## DyTiFe11 [Imm2]
r²SCAN results
remark: 4f moments left out
net moment per formula unit: 25.53 μB

## BrCoI [I2₁2₁2₁]
r²SCAN results
magnetic moment: 0.00 μB/formula unit

## Cu₂ScZr₂ [I4/mmm]
GGA-PBEsol results
net moment: 0.00 μB per formula unit

## S₆Se₂Sn₃V [P2/m]
PBE+D3(BJ) results
remark: another spin order may be lower
magnetic moment per formula unit: 0.75 μB

## CaGa₂Ni₄ [I4/mcm]
r²SCAN results
magnetic moment per formula unit: 0.00 μB

## Al₆CrTa [P4/mmm]
HSE06 results
remark: another spin order may be lower
total magnetic moment per formula unit: 2.08 μB

## La₄O₁₉Re₆ [I23]
r²SCAN results
total spin moment per formula unit: 0.00 μB

## BaZn₁₃ [Fm3̄c]
r²SCAN results
net magnetic moment: 0.00 μB/formula unit